orthorhombic Fe1 Sb2 [Fmmm, No. 69] | MACE-MPA-0 (machine-learned potential) (remark: not the ground state) | unit cell volume 477.2 Å³ | number of atoms in the cell 24
triclinic Bi1 Ir1 La1 O6 [P-1, No. 2] | r²SCAN | unit cell volume 259.0 Å³ | number of atoms in the cell 18
monoclinic Pb3 Se2 Sn1 Te2 [Cm, No. 8] | PBEsol | unit cell volume (16 atoms) 484.2 Å³
monoclinic Ag1 Al4 Ga5 [C2/m, No. 12] | r²SCAN | unit cell volume (20 atoms) 363.8 Å³
hexagonal P3 Ru2 [P63/mmc, No. 194] | PBEsol | unit cell volume (10 atoms) 148.1 Å³ | volume per atom 14.81 Å³
orthorhombic Fe1 Se2 Tl2 [Ibam, No. 72] | PET-OMat-S (machine-learned potential) (remark: not the ground state) | unit cell volume 588.0 Å³ | number of atoms in the cell 20 | volume per atom 29.40 Å³
Mg3Fe2O5 [P-1] | r²SCAN+U | unit cell volume (10 atoms) 96.80 Å³ | volume per atom 9.680 Å³
rhombohedral Al4 As3 N1 [R3m, No. 160] | PBEsol | unit cell volume (hexagonal axes) 476.1 Å³ | number of atoms in the cell 24
tetragonal Pb2 S1 Se1 [P4/mmm, No. 123] | LDA | unit cell volume 105.6 Å³ | number of formula units Z 1 | volume per atom 26.41 Å³
hexagonal Ca3 Fe1 N3 [P63/m, No. 176] | PET-OMat-S (machine-learned potential) | unit cell volume (14 atoms) 225.7 Å³
rhombohedral Al1 As1 Si8 [R3m, No. 160] | r²SCAN+rVV10 | unit cell volume (hexagonal axes) 1237 Å³ | number of atoms in the cell 60
tetragonal Ga1 Li1 Te2 [P-4m2, No. 115] | rSCAN | unit cell volume (4 atoms) 118.9 Å³ | volume per atom 29.73 Å³
hexagonal Ba1 Pb1 Zn1 [P63/mmc, No. 194] | r²SCAN+rVV10 | unit cell volume (Z = 2) 193.5 Å³
tetragonal Al1 Pd6 Se2 [I4mm, No. 107] | r²SCAN | unit cell volume 305.3 Å³ | number of formula units Z 2
tetragonal Al1 Na1 Te2 [I-42d, No. 122] | r²SCAN | unit cell volume (Z = 4) 541.8 Å³
monoclinic Ge4 O9 Pb1 [C2, No. 5] | WC | unit cell volume (Z = 2) 360.2 Å³ | volume per atom 12.87 Å³
Au3AgSn4 [Pmma] | PBEsol | unit cell volume (Z = 2) 360.1 Å³
hcp V [P63/mmc] | PBE | unit cell volume (2 atoms) 27.69 Å³
Ta2VC3 [Immm] | PBEsol | unit cell volume 123.7 Å³ | number of atoms in the cell 12 | volume per atom 10.31 Å³
Rb3InI4 [Cmmm] | PBEsol | unit cell volume (Z = 2) 739.7 Å³
L12 TaRh3 | BEEF-vdW | unit cell volume (Z = 1) 59.60 Å³
tetragonal Ag1 Ga2 Na1 Te4 [I-4, No. 82] | HSE06 | unit cell volume 521.9 Å³ | number of atoms in the cell 16
ZrSe5 [Cmcm] | r²SCAN+D3(BJ) | unit cell volume (24 atoms) 629.6 Å³
Cu | GFN1-xTB (tight binding) | unit cell volume (4 atoms) 55.87 Å³ | volume per atom 13.97 Å³